DFT results

Pd4MnV [Pmmm] was studied in DFT-r2SCAN, where its formation enthalpy equals -0.35 eV per atom.
Within BEEF-vdW, NiCo3Ge4 [C2/m] (remark: doubtful: it includes the strain energy of another functional's geometry) is found to have a formation enthalpy of -0.15 eV per atom.